First-principles data

TcAuAl₂ in P4/mmm | DFT (r2SCAN) | technetium electric field gradient (EFG) asymmetry parameter 0.00 | Al-site Vzz 2.10 ×10²¹ V/m² | aluminum electric field gradient (EFG) asymmetry parameter 0.79